Simulation summary

Compound & Symmetry & Functional & K_0 [GPa] \\
\hline
Zr2Co2Au & P4/mbm, No. 127 & DFT (r2SCAN) & 147 \\
ZrCrGe & Pnma, No. 62 & DFT (r2SCAN) & 122 \\